Simulation summary

According to HSE06, the Bi1 Hf1 Ti1(100) surface in Pnma (10.9 Å slab) (remark: doubtful: it includes the strain energy of another functional's geometry) has a surface energy of 1.8 J/m².
At the a search for hops corrected in HSE06 (with a learned potential, which alone relaxed some or all structures) level, La2NiTiO6 in P21/c (remark: here with no correction for the supercell's size) shows a migration barrier for O by vacancies in all three directions, by HSE06 of 0.82 eV.
According to r2SCAN, Ta1 Ti2 in P6/mmm has a quadrupole coupling size (Ta) of 300 MHz and a highest NQR line (Ta) of 64.3 MHz.
According to r2SCAN, Co2 Hf1 Y1 Zn1 in Imm2 has a Neel temperature of 149 K, a mean field temperature of 355 K, a Curie Weiss temperature of 257 K and a magnon bandwidth of 369 meV.
According to r2SCAN, In1 Mg1 Y1 Zn1 in F-43m has a mean Bader charge (Y) of 1.43 e, a mean Bader charge (Mg) of 1.52 e, a mean Bader charge (Zn) of -1.17 e and a mean Bader charge (In) of -1.77 e.
According to r2SCAN+rVV10, Sc2Te5O13 in P-1 has a nearest neighbours (Te–O) of 1.88 Å and a nearest neighbours (Sc–O) of 2.02 Å.
According to PET-MAD-S 1.6 (machine-learned potential), Ba1 Mg1 Se2 in R3m has an energy of formation of -1.8 eV per atom.
According to r2SCAN, garnet-type Sr₃Y₂Ge₃O₁₂ has an energy of formation of -2.9 eV per atom.